{"formula": "In12Ga6Ge", "sg": "R-3", "xc": "r2SCAN", "first-neighbor distance r(Ga–Ge) [angstrom]": 2.72, "first-neighbor distance r(In–Ga) [angstrom]": 2.82}
{"formula": "YAu2Zn3", "sg": "P6/mmm", "xc": "r2SCAN", "NN Zn–Zn separation [angstrom]": 2.64, "first-neighbor distance r(Au–Zn) [angstrom]": 2.69, "first-neighbor distance r(Y–Au) [angstrom]": 3.05}
{"formula": "C5H5BrCuN3O2", "sg": "P21/c", "xc": "r2SCAN+rVV10", "first-neighbor distance r(Cu–Br) [angstrom]": 2.45}
{"formula": "Ta4Ru5Al", "sg": "P4/mmm", "xc": "r2SCAN", "first-neighbor distance r(Ru–Al) [angstrom]": 2.64, "first-neighbor distance r(Ta–Ru) [angstrom]": 2.67}
{"formula": "Ca4AsAt5", "sg": "C2/m", "xc": "r2SCAN+rVV10", "first-neighbor distance r(Ca–As) [angstrom]": 2.91, "first-neighbor distance r(Ca–At) [angstrom]": 3.19}
{"formula": "MgGa9Al2", "sg": "P6/mmm", "xc": "r2SCAN", "first-neighbor distance r(Ga–Al) [angstrom]": 2.65, "NN Ga–Ga separation [angstrom]": 2.77, "NN Mg–Mg separation [angstrom]": 2.94}
{"formula": "ScHfAu2Ga2", "sg": "P-6m2", "xc": "r2SCAN", "first-neighbor distance r(Au–Ga) [angstrom]": 2.55, "first-neighbor distance r(Hf–Ga) [angstrom]": 2.88, "first-neighbor distance r(Sc–Au) [angstrom]": 2.94}
{"formula": "HfMn2Co9", "sg": "R-3m", "xc": "r2SCAN", "NN Co–Co separation [angstrom]": 2.32, "first-neighbor distance r(Mn–Co) [angstrom]": 2.71, "first-neighbor distance r(Hf–Co) [angstrom]": 2.73}
{"formula": "Heusler Co2HfGa", "xc": "r2SCAN", "first-neighbor distance r(Co–Ga) [angstrom]": 2.61, "first-neighbor distance r(Co–Hf) [angstrom]": 2.61}
{"formula": "C4H8CdO6", "sg": "P21/c", "xc": "r2SCAN+rVV10", "first-neighbor distance r(H–O) [angstrom]": 0.97, "first-neighbor distance r(H–C) [angstrom]": 1.09, "first-neighbor distance r(C–O) [angstrom]": 1.25, "first-neighbor distance r(Cd–O) [angstrom]": 2.25}
{"formula": "Ca2TiSn2O8", "sg": "C2/m", "xc": "r2SCAN", "first-neighbor distance r(Ti–O) [angstrom]": 1.97, "first-neighbor distance r(Sn–O) [angstrom]": 2.04, "first-neighbor distance r(Ca–O) [angstrom]": 2.30}
{"formula": "CaCr2O4", "sg": "Pnma", "xc": "r2SCAN+U", "first-neighbor distance r(Cr–O) [angstrom]": 1.98, "first-neighbor distance r(Ca–O) [angstrom]": 2.35}